First-principles data

r2SCAN predicts that monoclinic VSiP (C2/m, no. 12) has a worst-axis resistivity scaling figure of merit ρ0 × λ of 43.8 ×10⁻¹⁶ Ω m².